PtUSe4 (space group No. 10) | r2SCAN+rVV10 | M_tot: 0.00 μB per formula unit
Ca3ZnMn2N4 (space group No. 156) | r2SCAN+rVV10 | M_tot: 0.06 μB per formula unit
Ta4Se9 (space group R3m) | r2SCAN+rVV10 (remark: the magnetic order is undecided) | M_tot: 0.66 μB per formula unit
MgGeTeO6 (space group No. 149) | r2SCAN | M_tot: 0.00 μB per formula unit
KZnGe (space group P4/nmm) | r2SCAN | M_tot: 0.00 μB per formula unit
zeta-Fe2N-type W2C | r2SCAN | M_tot: 0.00 μB per formula unit
Rb3CaY3Te7 (space group No. 160) | r2SCAN+rVV10 | M_tot: 0.00 μB per formula unit
Ag2CdSnSe2S2 (space group No. 6) | r2SCAN+rVV10 | M_tot: 0.00 μB per formula unit
BaNiGe3 (space group No. 107) | r2SCAN | M_tot: 0.00 μB per formula unit
Pt2GeP2S (space group No. 29) | HSE06 | M_tot: 0.00 μB per formula unit
Ba5Pt2Tl (space group No. 140) | r2SCAN | M_tot: 0.00 μB per formula unit
Li5Cd2N3 (space group No. 166) | r2SCAN | M_tot: 0.00 μB per formula unit